[r2SCAN+rVV10] Y5Te5S2 [C2/m]: absorptive part ε2 of the interband dielectric function averaged from 800 to 2500 nm = 3.7
[r2SCAN meta-GGA] Hf2V3Si4 [P21/c]: absorptive part ε2 of the interband dielectric function averaged from 800 to 2500 nm = 37
[r2SCAN meta-GGA] platinum zinc antimonide (Pt₉Zn₂Sb) [No. 123]: absorptive part ε2 of the interband dielectric function averaged from 800 to 2500 nm = 34
[r2SCAN meta-GGA] TbCuIn intermetallic [No. 189]: absorptive part ε2 of the interband dielectric function averaged from 800 to 2500 nm = 34
[r2SCAN meta-GGA] Mg4Pd3Au2 [C2/m]: absorptive part ε2 of the interband dielectric function averaged from 800 to 2500 nm = 34
[r2SCAN meta-GGA] Ta₃V₃Ir₂ intermetallic [No. 155]: absorptive part ε2 of the interband dielectric function averaged from 800 to 2500 nm = 56
[r2SCAN meta-GGA] Ti₆C₃ON₂ [No. 12]: absorptive part ε2 of the interband dielectric function averaged from 800 to 2500 nm = 26